SO2F2 (space group P41212) by the Bethe-Salpeter equation for an X-ray absorption spectrum (on r2SCAN's bands) -> BSE absorption cross-section at the first F K-edge peak 3.35 Mb